Computed values

compound & system & method & remark & result \\
\hline
interfacial C_Ge or C_Si defect in the Si₀.₅Ge₀.₅/Si(110) heterostructure & 1.19×10¹⁴ cm⁻² & DFT-r2SCAN & the alloy is an ordered stand-in & dopant energy on the Si sublattice deep inside Si₀.₅Ge₀.₅, relative to the primary interface site 0.21 eV \\
substitutional In on the Ga site at the As-terminated ErAs(001)/GaAs(001) interface & 1.56×10¹⁴ cm⁻² & DFT-r2SCAN & an idealized interface; this method failed its lab check on Si and Ge & dopant energy on the Ga sublattice deep inside GaAs, relative to the primary interface site 0.21 eV; relative energy (Ga-site substitution in the 6th GaAs atomic layer vs. main interfacial site) 0.20 eV; relative energy for Ga-site substitution in the fourth GaAs atomic layer (main interface site = 0) 0.00 eV; relative energy (Ga site in the 2nd atomic layer of GaAs vs. main interface site) 0.09 eV \\
Ge_Si substitutional defect at the Si(001)/C49-TiSi₂(010) interface & 1.69×10¹⁴ cm⁻² & DFT-r2SCAN & the contact is strongly strained; an idealized interface; this method failed its lab check & site energy w.r.t. the main interface site (substitutional, bulk-like Si) 0.15 eV; E(Si site, 6th atomic layer of Si) − E(main interface site) 0.15 eV; energy at the substitutional site in the third Si atomic layer relative to the main interface site 0.12 eV; E(Si site, 2nd atomic layer of Si) − E(main interface site) 0.11 eV; site energy w.r.t. the main interface site (substitutional, 1st Si atomic layer) 0.14 eV; ΔE (Si-substitutional, 1st atomic layer of C49-TiSi₂, vs. main interface site) 0.00 eV \\
Cl as an interstitial at the interface of SiO2 on Si0.5Ge0.5(001) & 1.62×10¹⁴ per cm² & DFT-HSE06 & a nearly equal site gives another shift; energies inside the insulator are largely the cost of charging the slab; an idealized interface; this method failed its lab check & energy of an interstitial in Si₀.₅Ge₀.₅ away from the interface, relative to the main interface site 2.21 eV; interstitial site energy at the interface, referenced to the main interface site 0.00 eV \\
interstitial oxygen segregated at the NiSi(001)/Si(001) interface & 1.12×10¹⁴ cm⁻² & DFT-r2SCAN & another sort of site lies lower; the contact is strongly strained; an idealized interface; this method failed its lab check & energy change on moving from the main interface site to an interstitial site in the bulk of silicon 0.98 eV; interstitial site energy at the interface, referenced to the main interface site 0.00 eV; energy of an interstitial in NiSi away from the interface, relative to the main interface site 3.15 eV; dopant energy on the Ni sublattice deep inside NiSi, relative to the primary interface site 2.64 eV \\
Sn in place of Ge or Si at the interface of Ge on Si0.25Ge0.75(001) & 1.59×10¹⁴ per cm² & DFT-HSE06 & the alloy is an ordered stand-in & dopant energy on the Si sublattice deep inside Si₀.₂₅Ge₀.₇₅, relative to the primary interface site 0.01 eV; site energy w.r.t. the main interface site (substitutional, 1st Ge atomic layer) 0.01 eV; E(Ge site, 2nd atomic layer of Ge) − E(main interface site) 0.00 eV; site energy w.r.t. the main interface site (substitutional, bulk-like Ge) 0.01 eV \\
B in place of Si at the interface of NiSi(010) on Si(001) & 1.69×10¹⁴ per cm² & DFT-HSE06 & an idealized interface; the same calculation in r2SCAN failed its lab check & site energy w.r.t. the main interface site (substitutional, bulk-like Si) 1.28 eV; energy at the substitutional site in the third Si atomic layer relative to the main interface site 0.76 eV; relative energy E_rel at the silicon site in the 1st atomic plane of NiSi (main interface site taken as zero) 0.00 eV; dopant energy on the Si sublattice deep inside NiSi, relative to the primary interface site 1.48 eV \\
C_Si substitutional defect at the Si(111)/C49-TiSi₂(131) interface & 1.3×10¹⁴ cm⁻² & DFT-r2SCAN & another sort of site lies lower; an idealized interface; this method failed its lab check & site energy w.r.t. the main interface site (substitutional, bulk-like Si) 0.51 eV; E(Si site, 6th atomic layer of Si) − E(main interface site) 0.44 eV; energy at the substitutional site in the third Si atomic layer relative to the main interface site 0.19 eV; E(Si site, 2nd atomic layer of Si) − E(main interface site) 0.00 eV; site energy w.r.t. the main interface site (substitutional, 1st Si atomic layer) 0.08 eV; interstitial site energy at the interface, referenced to the main interface site -0.38 eV \\